Calculated properties

TlPN2 (Fd-3m) by GGA-PBEsol → unit cell volume (Z = 8) 419.3 Å³
Bi2RuTiO6 (R-3m) by MACE-MPA-0+D3(BJ) (machine-learned potential) → unit-cell volume (hexagonal axes, 30 atoms) 383.4 Å³
Mn5CoGa2 (P-4m2) by r²SCAN → cell volume 109.1 Å³, number of atoms in the cell 8, volume per atom 13.64 Å³
Bi12AuTa3O28 (P1) by HSE → conventional cell volume 659.6 Å³, number of atoms in the cell 44
V2NiSi2 (C2/m) by PET-OMat-S (machine-learned potential) → unit cell volume 255.8 Å³, number of atoms in the cell 20
Be3MgSeTe3 (R3m) by TM → cell volume V (hexagonal axes) 554.3 Å³, number of formula units Z 3, volume per atom 23.10 Å³
CoI2 (cobalt(II) iodide) (P4/mmm) by PBE+D3(BJ) (remark: not the ground state; doubtful) → volume of the unit cell 107.5 Å³, number of atoms in the cell 3
PbF2 (P63mc) by HSE → unit-cell volume 105.7 Å³, number of atoms in the cell 6, volume per atom 17.61 Å³
Ba4Co2P3Cl3 (C2/m) by GGA-PBEsol → cell volume (24 atoms) 672.5 Å³
HfWN2 (P-6m2) by LDA → cell volume V (4 atoms) 41.77 Å³, volume per atom 10.44 Å³
Hf3Zn2In (P4/mmm) by GGA-PBEsol → unit cell volume 110.7 Å³, number of atoms in the cell 6, volume per atom 18.45 Å³
SnGe3 (P3m1) by r2SCAN-L → cell volume 104.3 Å³, number of formula units Z 1
CdI2-type titanium ditelluride by LDA → unit-cell volume (3 atoms) 73.06 Å³
LaNiCu (Pmma) by r²SCAN → cell volume 119.3 Å³, number of atoms in the cell 6
SrCaFe2O4 (I4/mmm) by GGA-PBE → unit cell volume 204.7 Å³, number of formula units Z 2, volume per atom 12.80 Å³
Lu2Sc4Bi3Te3 (C2/m) by PET-OMAD-S (machine-learned potential) → volume of the unit cell (24 atoms) 631.3 Å³, volume per atom 26.30 Å³
ScInCl6 (R3) by r2SCAN+rVV10 → volume of the unit cell (hexagonal axes) 623.5 Å³, number of atoms in the cell 24, volume per atom 25.98 Å³
Sr2RuTaO6 (C2/m) by r²SCAN → unit cell volume 251.6 Å³, number of atoms in the cell 20
TlScF6 (R-3) by HISS → unit cell volume (hexagonal axes) 424.5 Å³, number of formula units Z 3
Y3Pd3Al (Cmcm) by r²SCAN → volume of the conventional unit cell (Z = 4) 604.2 Å³
Li2BiSbS4 (Pmma) by GGA-PBE → cell volume (16 atoms) 337.2 Å³, volume per atom 21.08 Å³
Bi2Sb2Se3Te3 (C2/m) by PET-MAD-S 1.6+D3(BJ) (machine-learned potential) → unit cell volume 616.2 Å³, number of formula units Z 2, volume per atom 30.81 Å³
HfCuGe (P63/mmc) by HISS → cell volume 94.89 Å³, number of formula units Z 2, volume per atom 15.81 Å³
Ag4CuNiSn2 (Pm) by BLYP (remark: doubtful: it relaxed to a cell whose proportions differ from the given one's by over 8%) → cell volume (Z = 1) 155.3 Å³
TlTaF6 (Fm-3m) by HSE → unit cell volume (32 atoms) 868.4 Å³
CsAgCl2 (P4/nmm) by LDA → unit-cell volume (Z = 2) 223.7 Å³, volume per atom 27.96 Å³
SnTiSiGeO7 (P1) by HSE → unit-cell volume 134.5 Å³, number of formula units Z 1
Ga4Sn3O12 (C2/m) by HSE → cell volume 446.1 Å³, number of formula units Z 2
Fe2CoAu (Pmmm) by PET-OMat-S (machine-learned potential) → volume of the conventional unit cell 52.99 Å³, number of atoms in the cell 4, volume per atom 13.25 Å³
Sn3VO5 (Pmmn) by r2SCAN+U+rVV10 → unit cell volume 528.8 Å³, number of formula units Z 4
Pt (platinum) (Fm-3m) by LDA → conventional cell volume (4 atoms) 58.90 Å³
MgZrCo4 (F-43m) by AM05 → unit cell volume (24 atoms) 306.3 Å³